Simulation summary

Rb3Ca(PO4)2 (space group C2/m)
functional: DFT (r2SCAN)
magnitude of the VBM offset between spin channels: 0.22 eV